Calculated properties

Formula & Space group & Theory & Result \\
\hline
Li$_6$WN$_4$ & #137 & DFT-r2SCAN & unit cell volume 215.8 Å³; number of formula units Z 2 \\
YTaON$_2$ & #62 & DFT-r2SCAN & unit cell volume (20 atoms) 245.0 Å³ \\
Li$_3$As & #191 & DFT-PBE & unit cell volume 86.72 Å³; number of atoms in the cell 4 \\
chalcopyrite AgGaS2 & I-42d & r2SCAN+D4 & unit cell volume 339.6 Å³; number of formula units Z 4 \\
W$_2$RuPt & #25 & DFT-PBE & unit cell volume (Z = 1) 60.98 Å³ \\
AgYTe$_2$ & #160 & DFT (LDA) & unit cell volume (hexagonal axes, Z = 3) 389.7 Å³ \\
MnO$_3$Cl & #36 & DFT-PBE & unit cell volume (20 atoms) 473.0 Å³ \\
Cs3K2LiBi2 & R-3m & DFT-PBEsol & unit cell volume (hexagonal axes) 1017 Å³; number of formula units Z 3 \\
Al$_5$GaN$_2$P$_3$As & #8 & DFT-r2SCAN & unit cell volume (24 atoms) 406.3 Å³ \\
K$_{10}$N$_3$Br & #187 & PW91 & unit cell volume 506.5 Å³; number of formula units Z 1; volume per atom 36.18 Å³ \\
Na$_4$EuSi$_2$Po$_6$ & #5 & r2SCAN+rVV10 & unit cell volume 859.3 Å³; number of formula units Z 2; volume per atom 33.05 Å³ \\
Ru$_3$CuAl$_2$ & #156 & DFT-r2SCAN & unit cell volume 82.41 Å³; number of atoms in the cell 6; volume per atom 13.74 Å³ \\
Ge2SbScS5 & P3m1 & rev-vdW-DF2 & unit cell volume 192.4 Å³; number of atoms in the cell 9; volume per atom 21.38 Å³ \\
cubic perovskite PbSnO$_3$ & #221 & rev-vdW-DF2 & unit cell volume 71.15 Å³; number of formula units Z 1; volume per atom 14.23 Å³ \\
TlInS$_2$ & #194 & DFT-r2SCAN & unit cell volume (16 atoms) 387.4 Å³; volume per atom 24.21 Å³ \\
ScAl6GaAs8 & P3m1 & DFT-HSE06 & unit cell volume 376.6 Å³; number of atoms in the cell 16 \\